formula, space group, functional, remark, result
NiCu2F9, C2, r2SCAN+U, -, unit-cell volume 312.5 Å³; number of atoms in the cell 24
NpIn2RbCl6, R3, r2SCAN+U, -, "unit cell volume (hexagonal axes, Z = 3) 1066 Å³"
LuRbO2, R-3m, DFT (r2SCAN), -, "volume of the conventional unit cell (hexagonal axes, Z = 3) 194.9 Å³"
Mg8Sc15NbO32, R-3m, PBE0, -, unit cell volume (hexagonal axes) 2004 Å³; number of atoms in the cell 168
ZnTe, P6_3/mmc, DFT-PBEsol, -, unit cell volume 112.2 Å³; number of atoms in the cell 4; volume per atom 28.06 Å³
ordered Sn0.125Ge0.875, Pmm2, PET-MAD-S 1.6 (machine-learned potential), -, unit cell volume 195.7 Å³; number of atoms in the cell 8
LiMg2Ag, Fm-3m, PBE+D3(BJ), -, unit cell volume (16 atoms) 279.4 Å³
NbV8, I4/mmm, DFT-PBEsol, -, cell volume (18 atoms) 242.8 Å³; volume per atom 13.49 Å³
Li6Be3B4O12, P-1, DFT (r2SCAN), -, volume of the unit cell 426.5 Å³; number of atoms in the cell 50; volume per atom 8.530 Å³
CuDyRb2Se3, R-3m, DFT (r2SCAN), -, unit-cell volume (hexagonal axes) 1202 Å³; number of atoms in the cell 42
MnPSe3, R-3, rVV10, -, "unit cell volume (hexagonal axes, Z = 6) 713.4 Å³; volume per atom 23.78 Å³"
ordered Si0.75Ge0.25N, Pm, DFT-PBEsol, -, unit cell volume 104.2 Å³; number of atoms in the cell 8
fluorite NpO2, -, DFT (r2SCAN), -, unit cell volume (Z = 4) 160.1 Å³
La2MnVO6, P21/c, r2SCAN+U, -, volume of the unit cell (20 atoms) 249.8 Å³
ReNaO4, P6_422, DFT-PBE, -, unit cell volume (18 atoms) 500.4 Å³
YScGa6, P4/mmm, DFT (r2SCAN), -, unit cell volume (8 atoms) 144.2 Å³; volume per atom 18.02 Å³
V3AsN, Cmcm, DFT (r2SCAN), -, cell volume (Z = 4) 242.6 Å³
AlSc4LiSe8, F-43m, DFT (r2SCAN), -, cell volume 1338 Å³; number of formula units Z 4; volume per atom 23.90 Å³
Li2RbF3, I4/mmm, hybrid DFT (HSE06), -, volume of the unit cell (Z = 2) 148.6 Å³; volume per atom 12.38 Å³
K3As5O9, P31m, DFT-PBE, -, unit-cell volume (Z = 1) 366.6 Å³
WN, P63/mmc, DFT-PBE, -, cell volume (Z = 4) 82.62 Å³; volume per atom 10.33 Å³
V2ZnMg2O8, Cmce, hybrid DFT (HSE06), -, unit-cell volume (Z = 4) 575.6 Å³; volume per atom 11.07 Å³
ordered GaSe0.5S0.5, R3m, PBE+D3(BJ), -, "volume of the unit cell (hexagonal axes, 24 atoms) 549.2 Å³; volume per atom 22.88 Å³"
Al6NiPt3, P3m1, DFT-PBEsol, -, unit cell volume 153.2 Å³; number of formula units Z 1
Hg4O2BrF, P-1, r2SCAN+rVV10, -, unit cell volume (Z = 2) 314.2 Å³
Al2TeSe, R3m, PBE+D3(BJ), -, unit cell volume (hexagonal axes) 329.3 Å³; number of formula units Z 3
Ti2PbBaO6, I4mm, DFT-PBEsol, -, unit cell volume 252.1 Å³; number of atoms in the cell 20; volume per atom 12.60 Å³
L12 MnPt3, Pm-3m, DFT (r2SCAN), -, unit cell volume (4 atoms) 59.75 Å³
ZnCuAgSiTe4, I-4, r2SCAN+rVV10, -, conventional cell volume (16 atoms) 443.0 Å³; volume per atom 27.69 Å³
SiSe2, Ibam, DFT (LDA), doubtful: it relaxed to a cell whose proportions differ from the given one's by over 8%, volume of the unit cell (12 atoms) 309.0 Å³
GaNi2BaSi, I4mm, DFT-PBE, -, cell volume V 203.1 Å³; number of formula units Z 2; volume per atom 20.31 Å³
CuPt-ordered Ga2AsP, R3m, r2SCAN+rVV10, -, volume of the conventional unit cell (hexagonal axes) 255.1 Å³; number of formula units Z 3